## LuBiCd2O6 in R-3
DFT (r2SCAN) results
size of the O NMR quadrupolar coupling C$_Q$: 5.00 MHz
max. NQR freq. (O): 1.44 MHz

## CaMgPt$_2$Ga$_4$ in Amm2
DFT (r2SCAN) results
size of the Mg NMR quadrupolar coupling C$_Q$: 8.76 MHz
max. NQR freq. (Mg): 2.35 MHz

## CsNaNpTe$_3$ in P2$_1$/m
r²SCAN+rVV10 results
size of the Na NMR quadrupolar coupling C$_Q$: 0.352 MHz
max. NQR freq. (Na): 0.192 MHz

## CaNiRhGa$_2$ in I$\bar{4}$m2
DFT (r2SCAN) results
size of the Ga NMR quadrupolar coupling C$_Q$: 11.5 MHz
max. NQR freq. (Ga): 5.76 MHz

## ZrTaMn$_2$Ir$_2$Al$_2$ in P$\bar{4}$m2
DFT (r2SCAN) results
size of the Ta NMR quadrupolar coupling C$_Q$: 211 MHz
max. NQR freq. (Ta): 45.3 MHz
electric field gradient V$_{zz}$ at Mn: -2.06 ×10²¹ V/m²
electric field gradient asymmetry η at the manganese nucleus: 0.58
size of the Mn NMR quadrupolar coupling C$_Q$: 16.4 MHz
max. NQR freq. (Mn): 4.66 MHz

## SrHf(BO$_3$)$_2$ in R$\bar{3}$
DFT (r2SCAN) results
size of the Hf NMR quadrupolar coupling C$_Q$: 353 MHz
max. NQR freq. (Hf): 75.7 MHz
electric field gradient V$_{zz}$ at B: 2.74 ×10²¹ V/m²
electric field gradient asymmetry η at the boron nucleus: 0.00
size of the B NMR quadrupolar coupling C$_Q$: 2.69 MHz
max. NQR freq. (B): 1.34 MHz

## ZrVF$_6$ in Fm$\bar{3}$m
r²SCAN+U results
size of the V NMR quadrupolar coupling C$_Q$: 0.021 MHz
max. NQR freq. (V): 0.005 MHz
electric field gradient V$_{zz}$ at F: 6.55 ×10²¹ V/m²
electric field gradient asymmetry η at the fluorine nucleus: 0.00

## Bi2ScInO6 in R3
DFT (r2SCAN) results
size of the In NMR quadrupolar coupling C$_Q$: 103 MHz
max. NQR freq. (In): 17.2 MHz

## Ta$_2$MnCoIr$_2$Zn$_2$ in P$\bar{4}$m2
DFT (r2SCAN) results
size of the Mn NMR quadrupolar coupling C$_Q$: 5.97 MHz
max. NQR freq. (Mn): 1.79 MHz
electric field gradient V$_{zz}$ at Co: -0.84 ×10²¹ V/m²
electric field gradient asymmetry η at the cobalt nucleus: 0.00
size of the Co NMR quadrupolar coupling C$_Q$: 8.53 MHz
max. NQR freq. (Co): 1.83 MHz

## C16H12Cl2CoN8 in P-1
r²SCAN+rVV10 results
size of the Cl NMR quadrupolar coupling C$_Q$: 71.2 MHz
max. NQR freq. (Cl): 35.6 MHz

## Sr2NiIrZn6 in R-3m
DFT (r2SCAN) results
size of the Ni NMR quadrupolar coupling C$_Q$: 1.70 MHz
max. NQR freq. (Ni): 0.848 MHz
electric field gradient V$_{zz}$ at Zn: -12.7 ×10²¹ V/m²
electric field gradient asymmetry η at the zinc nucleus: 0.07
size of the Zn NMR quadrupolar coupling C$_Q$: 37.4 MHz
max. NQR freq. (Zn): 11.2 MHz

## Hg3H2As2O8 in C2/c
r²SCAN+rVV10 results
size of the As NMR quadrupolar coupling C$_Q$: 41.0 MHz
max. NQR freq. (As): 22.6 MHz

## SrZn$_3$Al$_2$ in P6/mmm
DFT (r2SCAN) results
size of the Zn NMR quadrupolar coupling C$_Q$: 4.00 MHz
max. NQR freq. (Zn): 1.13 MHz
electric field gradient V$_{zz}$ at Al: -1.71 ×10²¹ V/m²
electric field gradient asymmetry η at the aluminum nucleus: 0.00
size of the Al NMR quadrupolar coupling C$_Q$: 6.06 MHz
max. NQR freq. (Al): 1.82 MHz

## Ca2Ni2Sn in Immm
DFT (r2SCAN) results
size of the Ni NMR quadrupolar coupling C$_Q$: 6.48 MHz
max. NQR freq. (Ni): 3.25 MHz
electric field gradient V$_{zz}$ at Sn: -5.70 ×10²¹ V/m²
electric field gradient asymmetry η at the tin nucleus: 0.62

## Ni$_5$CuZn$_3$ in P$\bar{6}$2m
DFT (r2SCAN) results
size of the Zn NMR quadrupolar coupling C$_Q$: 3.82 MHz
max. NQR freq. (Zn): 1.07 MHz

## BiBS$_3$O$_{12}$ in C2/c
DFT (r2SCAN) results
size of the B NMR quadrupolar coupling C$_Q$: 0.403 MHz
max. NQR freq. (B): 0.207 MHz